DFT-r2SCAN run on orthorhombic GaAlP2 (Pmc2_1, orthorhombic) finished: volume of the unit cell = 163.0 Å³, number of formula units Z = 2
HSE06+D3(BJ) run on monoclinic TaPtS3Se (Pm, monoclinic) finished: volume of the unit cell (Z = 1) = 109.1 Å³
DFT-r2SCAN run on orthorhombic Cs4Ag2PBi (Amm2, orthorhombic) finished: volume of the unit cell = 639.8 Å³, number of formula units Z = 2, volume per atom = 39.99 Å³
PET-OMAD-S (machine-learned potential) run on tetragonal Zr5MoRh4 (P4/mmm, tetragonal) finished: volume of the unit cell (10 atoms) = 173.7 Å³, volume per atom = 17.37 Å³
r2SCAN+rVV10 run on monoclinic KSiPTe (Cc, monoclinic) finished: volume of the unit cell (Z = 4) = 479.8 Å³, volume per atom = 29.99 Å³
r2SCAN+D4 run on CaFeSi2O6 (C2/c) finished: volume of the unit cell (Z = 4) = 445.2 Å³
MACE-MPA-0 (machine-learned potential) run on Ti3PO2 (P-3m1) (remark: doubtful: it relaxed to a cell whose proportions differ from the given one's by over 8%) finished: volume of the unit cell = 67.88 Å³, number of atoms in the cell = 6
MACE-MPA-0 (machine-learned potential) run on Sr3Cu2O5 (Immm) finished: volume of the unit cell (Z = 2) = 287.9 Å³, volume per atom = 14.39 Å³
DFT-PBEsol run on NbRuIr (P63/mmc) finished: volume of the unit cell = 90.54 Å³, number of atoms in the cell = 6
HSE06+D3 run on rhombohedral Cd(OH)Cl (cadmium chloride hydroxide) (R-3m, rhombohedral) finished: volume of the unit cell (hexagonal axes) = 734.4 Å³, number of atoms in the cell = 48, volume per atom = 15.30 Å³
DFT-PBEsol run on monoclinic Fe2Co3 (C2/m, monoclinic) finished: volume of the unit cell (Z = 2) = 107.3 Å³
GAM run on monoclinic CdSnBiSb (Cm, monoclinic) finished: volume of the unit cell = 330.2 Å³, number of atoms in the cell = 8
DFT (LDA) run on cubic SrHfSe3 (strontium hafnium selenide) (Pm-3m, cubic) finished: volume of the unit cell = 131.4 Å³, number of atoms in the cell = 5
DFT-r2SCAN run on monoclinic Cu5Te2S2 (C2/m, monoclinic) finished: volume of the unit cell = 351.4 Å³, number of atoms in the cell = 18
PET-OMat-S (machine-learned potential) run on monoclinic MoRh5 (Cm, monoclinic) finished: volume of the unit cell = 171.3 Å³, number of atoms in the cell = 12
BEEF-vdW run on tetragonal UNiSb2 (P4/nmm, tetragonal) (remark: not the ground state) finished: volume of the unit cell = 178.7 Å³, number of atoms in the cell = 8, volume per atom = 22.34 Å³
DFT-PBEsol run on tetragonal Ir12Co2Ni (I4/m, tetragonal) finished: volume of the unit cell (30 atoms) = 402.2 Å³
DFT (LDA) run on orthorhombic LaIrPt (Imma, orthorhombic) finished: volume of the unit cell = 223.5 Å³, number of formula units Z = 4, volume per atom = 18.63 Å³
DFT-r2SCAN run on orthorhombic Ti2NbAl finished: volume of the unit cell = 268.0 Å³, number of formula units Z = 4
WC run on tetragonal Sr2CoPt3Si4 (P-4m2, tetragonal) finished: volume of the unit cell (Z = 1) = 177.1 Å³
DFT-PBEsol run on In3Al2As2Sb3 (Cm) finished: volume of the unit cell = 593.5 Å³, number of formula units Z = 2
PET-MAD-S 1.6 (machine-learned potential) run on orthorhombic Al3GaAs2Sb2 (Pmm2, orthorhombic) finished: volume of the unit cell (8 atoms) = 208.2 Å³
DFT-r2SCAN run on monoclinic Nb2SiO5 (C2/c, monoclinic) finished: volume of the unit cell (128 atoms) = 1535 Å³
DFT-r2SCAN run on KCaZr2F11 (Immm) finished: volume of the unit cell = 458.7 Å³, number of atoms in the cell = 30